rev-vdW-DF2 predicts that MgGa2SnN4 [I-42m] has a cell volume V (Z = 2) of 205.0 Å³.
DFT (r2SCAN) predicts that Zr4TaGe3 [I4/mcm] has a cell volume of 605.4 Å³ and a number of formula units Z of 4.
PET-MAD-S 1.6+D3(BJ) (machine-learned potential) gives LiAgF2 (lithium silver fluoride) [#31] a unit cell volume of 99.96 Å³ and a number of atoms in the cell of 8.
PET-MAD-S 1.6 (machine-learned potential) gives ordered Hf0.5Zr0.5O2 [#65] a unit cell volume (12 atoms) of 152.3 Å³.
PET-MAD-S 1.6+D3(BJ) (machine-learned potential) gives Sn3SSe5 [R3] a unit cell volume (hexagonal axes) of 690.1 Å³ and a number of formula units Z of 3.
DFT (PBE) gives Mg2Si (magnesium silicide) [#63] a volume of the unit cell of 232.0 Å³ and a number of atoms in the cell of 12.
DFT (PBEsol) gives RbNaPtC2 (rubidium sodium platinum carbide) [#156] a cell volume V (Z = 1) of 114.0 Å³.
DFT (r2SCAN) predicts that BaMn2Cr2F12 (barium manganese chromium fluoride) [#115] has a unit cell volume of 259.1 Å³ and a number of formula units Z of 1.